With r²SCAN+rVV10, we obtain for Cu2SiS3(010) (Cc) grown on ScF3(110) (Pm-3m) a work of separation of 0.835 J/m², a shortest distance across of 1.66 Å and an interface dipole of -0.670 eV.

Calculations on ZnP2(001) (P43212) grown on CdO(100) (Fm-3m) with r²SCAN+rVV10 yield a work of separation of 0.77 J/m², a shortest distance across of 2.02 Å and an interface dipole of 0.75 eV.

Calculations on I-42d CuInS2(110) on P-4m2 AlInP2(112) [zincblende (110)], fit 2 with r²SCAN+rVV10 yield a work of separation of 1.61 J/m², a shortest distance across of 2.25 Å and an interface dipole of 0.08 eV.

Calculations on La2TiO5(001) (Pnma) grown on CdTe(110) (F-43m) with r²SCAN+rVV10 yield a work of separation of 0.59 J/m², a shortest distance across of 2.19 Å and an interface dipole of -1.27 eV.

Calculations on ZrSe3(001) (P21/m) grown on YNiBi(110) (F-43m) with r²SCAN+rVV10 yield a work of separation of 1.23 J/m² and a shortest distance across of 2.39 Å.

With r²SCAN+rVV10, we obtain for SrY2O4(001) (Pnma) grown on ThCu2P2(0001) (P-3m1) a work of separation of 0.92 J/m², a shortest distance across of 2.02 Å and an interface dipole of -0.72 eV.

With r²SCAN+rVV10, we obtain for YB2(11-20) (P6/mmm) grown on RbLaO2(10-14) (R-3m) (remark: this method failed a lab check: work of separation) a work of separation of 1.26 J/m².

With r²SCAN+rVV10, we obtain for Pt(100) (Fm-3m) grown on Ga3PO7(11-20) (R3m) (remark: this method failed a lab check: work of separation) a work of separation of 1.86 J/m².

Calculations on Cu3Al(100) (Pmmn) grown on Ta5N6(0001) (P63/mcm) with r²SCAN+rVV10 yield a work of separation of 2.65 J/m², a shortest distance across of 2.48 Å and a contact potential of 0.96 eV.

With r²SCAN+rVV10, we obtain for bilayer Pt2SbTe2 (remark: this method failed a lab check: work of separation) a work of separation of 0.563 J/m².

With r²SCAN+rVV10, we obtain for MoSe2(0001) (P63/mmc) grown on HfSiO4(100) (I41/amd) a work of separation of 0.406 J/m², a shortest distance across of 2.98 Å and an interface dipole of -0.239 eV.

With r²SCAN+rVV10, we obtain for Ga(001) (Cmce) grown on PtCoO2(0001) (R-3m) a work of separation of 4.95 J/m², a shortest distance across of 2.43 Å and a contact potential of -1.04 eV.